Calculated properties

Within time-dependent LDA, VOs3Rh2 in P-62m is found to have a main peak of electron energy loss by TDDFT of 30.4 eV.

Hf2CN in P-3m1 was studied in PBEsol, where its resistivity times mean free path, ρλ (in the basal plane) equals 21.55 10⁻¹⁶ Ω m² and its resistivity times mean free path, ρλ (along c) equals 8.038 10⁻¹⁶ Ω m².

Within r2SCAN, BiNaP2Se6 in P21 (remark: without LO-TO splitting) is found to have a top optical phonon of 507 cm-1.

A 2D sheet of ordered Hf0.75Ti0.25Se2 in C2/m (number of layers: 1) was studied in PBE+D3(BJ), where its cleavage energy equals 0.48 J/m2.

A 2D sheet of ordered InSe0.5S0.5 in R3m (2-layer slab) was studied in PET-MAD-S 1.6+D3(BJ) (machine-learned potential), where its cleavage energy equals 0.30 J/m2.

A neutral O vacancy (V(O)) (next to 3 Mg and 3 Zn) in ordered Mg0.75Zn0.25O in R-3m (32-atom supercell, referenced to the pure elements) was studied in PBE, where its defect formation energy equals 5.05 eV.

D022 Pd3V in I4/mmm was studied in PBE, where its density equals 10.44 g/cm³, its energy above competing phases equals -17 meV/atom, its cohesive energy equals 4.39 eV/atom and its states at Fermi level equals 0.79 per eV per atom.

Within r2SCAN, Mn8LiGe3 in Cmcm is found to have a volume of 14.0 Å³/atom.